Calculated properties

| Compound | Space group | System | Method | Surface semilocal electron affinity [eV] | Surface semilocal ionisation energy [eV] |
|---|---|---|---|---|---|
| Ga2GeSe | I-42d, #122 | (110) slab | r²SCAN+rVV10 | 4.08 | 5.08 |